amorphous Si0.85Al0.15O0.77N0.77 / r²SCAN+rVV10 (remark: a learned potential made the glass) / amorphous limit of thermal conductivity (Cahill–Pohl) at room temperature 1.4 W/mK / Cahill–Pohl κ_min in the high-temperature limit 1.9 W/mK / longitudinal sound speed cL 8.39 km s⁻¹ / transverse sound velocity vt 4.86 km s⁻¹
YNi4Cu (P-6m2) / DFT-r2SCAN / μ0M 0.18 T / spin polarization at EF -53 %
Th5CSb3 (P63/mcm) / DFT-r2SCAN / magnetic moment 0.00 Bohr magnetons per atom
KCdInBr6 (P-31c) / r²SCAN+rVV10 / In 5p orbital occupancy per atom 1.5 / Br 4p orbital occupancy per atom 5.5 / VBM-referenced center of mass of the occupied Br 4p partial DOS -1.13 eV
V2W2Al (C2/m) / DFT-r2SCAN / computed Eg^SOC 0.00 eV
AgGaSiSe4 (I-4), vanadium at the gallium position, at the chemical potential limit most favorable to the defect / r²SCAN+rVV10 with HSE06 band edges / formation energy E_f of the defect with charge +2 for a Fermi level at the top of the valence band 0.40 eV / formation energy E_f of the defect with charge +1 for a Fermi level at the top of the valence band 0.21 eV / formation energy E_f of the defect with charge 0 for a Fermi level at the top of the valence band 0.71 eV / formation energy E_f of the defect with charge -1 for a Fermi level at the top of the valence band 2.48 eV / formation energy E_f of the defect with charge -2 for a Fermi level at the top of the valence band 5.39 eV / formation energy E_f of the defect with charge -3 for a Fermi level at the top of the valence band 7.91 eV
Mn4AuGaC2 (P-6m2) / DFT-r2SCAN / manganese 3d density of states at the Fermi energy per eV per manganese atom 0.22 / gold 5d density of states at the Fermi energy per eV per gold atom 0.023 / gallium 4s density of states at the Fermi energy per eV per gallium atom 0.005 / gallium 4p density of states at the Fermi energy per eV per gallium atom 0.041 / carbon 2p density of states at the Fermi energy per eV per carbon atom 0.049
Ag4AuO4 (I4/m) / DFT-r2SCAN / reflectivity for light of wavelength 450 nm 34 % / reflectivity for light of wavelength 550 nm 27 % / reflectivity for light of wavelength 633 nm 26 % / reflectivity for light of wavelength 650 nm 26 %
BaLa2Co (R3m), (11-20) surface, 4.1 Å film / DFT-PBEsol / density of states within about 0.2 eV of the Fermi energy 1.048 states/eV per atom
diamond cubic Si (Fd-3m), gold at a substitutional site paired with a silicon self-interstitial (Au_Si–Si_i) / DFT-HSE06 (remark: Au_Si–Si_i(+1) has rearranged away from the named sites; Au_Si–Si_i(0) has rearranged away from the named sites) / metastable (+1/0) donor level above the valence band 0.95 eV / metastable (+1/0) donor level below the conduction band 0.19 eV
bridgmanite (MgSiO3) / DFT-HSE06 / computed band gap 7.95 eV; vs lab value: MgSiO3 (enstatite, Pbca): band gap 8.8 eV (300 K, normal-incidence specular reflectance)
Ni3Ir (Cmmm) / DFT-r2SCAN / unscreened free-electron (Drude) plasma energy 6.24 eV / smallest principal Drude plasma energy ħω_p 5.59 eV / lowest-energy plasmon 16.42 eV / −ε′/ε″ (633 nm) 0.48 / solar energy absorption of an opaque layer 26 % / VLT (10 nm film) 14 %
Cs4PuS4 (I-42m) / r²SCAN+rVV10 / density of states effective mass for electrons 30 mₑ / effective density of states in the conduction band at room temperature 4.2e+21 cm^-3 / gap to the next-higher conduction band in the same spin channel 0.00 eV / effective mass (holes) 17 mₑ / DOS effective mass m*_DOS (holes) 11 mₑ / VB effective density of states at room temperature 9.5e+20 cm^-3
BaBiF5 (C2/c) / DFT-r2SCAN / convex hull distance ΔE_hull 11 meV atom⁻¹ / cohesive energy 4.56 eV atom⁻¹ / crystal density 6.60 g/cm3 / formation enthalpy with spin-orbit coupling -3.228 eV atom⁻¹
YPS (Pnma) / r²SCAN+SOC (remark: The undoped crystal's own electrons and holes change the coefficient by 10 μV/K or more up to 10¹⁹ per cm³ at 600 K and up to 10²⁰ at 900 K, and the second set's often at heavier doping and lower temperature too. Those values, of which some even have their sign reversed, hang on the gap, and on giving electrons and holes the same relaxation time. r2SCAN usually makes a gap too narrow. HSE06 gives these bands a gap of 0.89 eV) / Seebeck coefficient Sa of the undoped material at room temperature -759 μV K⁻¹ / Seebeck coefficient Sa of the undoped material at 600 K -443 μV K⁻¹ / Seebeck coefficient Sa of the undoped material at 900 K -331 μV K⁻¹ / undoped b-axis Seebeck coefficient at room temperature -285 μV K⁻¹ / undoped b-axis Seebeck coefficient at 600 K -143 μV K⁻¹ / undoped b-axis Seebeck coefficient at 900 K -95 μV K⁻¹
Sr2Au3Ga5 (Ibam) / DFT-r2SCAN / ΔEf -0.62 eV atom⁻¹
Cu2GeSSe2 (Cmc21) / DFT-HSE06 / computed band gap 1.12 eV
C14H14B2N2NiO8S4 (P-1) / r²SCAN+rVV10 / average QTAIM atomic volume of N 13.1 Å^3 / average QTAIM atomic volume of H 4.2 Å^3 / average QTAIM atomic volume of Ni 11.5 Å^3 / average QTAIM atomic volume of B 2.0 Å^3 / average QTAIM atomic volume of C 9.6 Å^3 / average QTAIM atomic volume of O 18.2 Å^3
CsCl-type RuSi (Pm-3m) / DFT-r2SCAN / L* 68 / a* 1 / CIELAB b* -3 / C*ab 3
CaY2VO6 (P1) / r²SCAN+U / convex hull distance ΔE_hull 104 meV atom⁻¹ / crystal density 4.66 g/cm3
RuB (P-6m2) / DFT-r2SCAN (remark: without LO-TO splitting) / highest-frequency Γ mode without LO–TO splitting 545 cm^-1
RbPbPS4 (P212121) / r²SCAN and r²SCAN+rVV10 / highest polar longitudinal optical phonon frequency 587 cm^-1
La5Co2In (Immm) / DFT-r2SCAN / first-neighbor distance r(La–Co) 2.78 Å / first-neighbor distance r(La–In) 3.55 Å
rock-salt VO (Fm-3m) / DFT-r2SCAN / ΔEf -2.25 eV atom⁻¹; vs lab value: formation enthalpy -432 kJ/mol (cubic)
Y3GaS6 (Cmc21), vanadium at the gallium position / r²SCAN with HSE06 band edges / zero-phonon line (ZPL) for electron capture at q = +1 2.00 eV / Franck–Condon shift for electron capture at charge +1 0.50 eV / average phonon energy ⟨ħω⟩ for electron trapping at a defect of charge +1 36 meV / Huang–Rhys factor S (lower bound, electron capture, q = +1) 13.8 / classical energy barrier to non-radiative electron capture by the defect in charge state +1 1.12 eV / peak emission energy Eem for electron capture at charge +1 (if radiative) 1.50 eV
NbCrMnAl (F-43m) / DFT-r2SCAN / first-neighbor distance r(Cr–Al) 2.62 Å / first-neighbor distance r(Nb–Cr) 2.62 Å / first-neighbor distance r(Nb–Mn) 2.62 Å
CaGa4O7 (C2/c), +1.6% uniaxial deformation along [100] / DFT-PBEsol (remark: doubtful) / mh* (harmonic average over directions) 1.657 mₑ
Cs3PuO4(OH)2·H2O (P21/c) / DFT-r2SCAN / site-projected magnetic moment of Pu 0.96 μB
MgP2O6 (C2/c), hydrogen in an interstitial position (H_i), at the chemical potential limit most favorable to the defect / r²SCAN with HSE06 band edges / formation energy for EF in the middle of the band gap 1.42 eV
Pb2GeF8 (C2/m) / DFT-r2SCAN / convex hull distance ΔE_hull 8 meV atom⁻¹ / cohesive energy 4.15 eV atom⁻¹ / crystal density 6.19 g/cm3 / formation enthalpy with spin-orbit coupling -2.573 eV atom⁻¹
RbGd2Ag3Te5 (Cmcm) / r²SCAN+rVV10 / hole effective mass along the a axis 0.20 mₑ / effective hole mass along the crystallographic c axis 0.70 mₑ / hole effective mass along b 1.8 mₑ
Fr2YCuBr6 (Fm-3m) / r²SCAN+rVV10 / average QTAIM atomic volume of Fr 41.1 Å^3 / average QTAIM atomic volume of Y 14.7 Å^3 / average QTAIM atomic volume of Cu 13.3 Å^3 / average QTAIM atomic volume of Br 36.0 Å^3